Simulation summary

formula; symmetry; case; theory; remark; formation enthalpy [eV atom⁻¹]
Sr2MgIrGa2; Ibam; -; r2SCAN; -; -0.43
Sc0.75Zr0.25Ni2Sn; Fm-3m; random alloy; r2SCAN; -; -0.52
AgZrP2; P4/nmm; -; MS-B86bl; -; -0.61
SrLaF5; C2/c; -; r2SCAN; -; -4.33
NaBa8Sb7O24; I-4m2; -; r2SCAN+rVV10; -; -2.36
LaCuP; I41md; -; PET-MAD-S 1.6 (machine-learned potential); -; -1.12
K2BaPuO4; P2/m; -; r2SCAN; -; -2.58
RuPt4Zn; P4/mmm; -; rev-vdW-DF2; doubtful: it includes the strain energy of another functional's geometry; -0.18
Bi2GaO5; C2/c; -; r2SCAN; -; -1.39
Na4CrO5; P1; -; r2SCAN+U; -; -1.81
FrCrF6; R-3m; ferromagnetic; r2SCAN; -; -2.61
SrCa2Al9; R-3m; -; r2SCAN; -; -0.27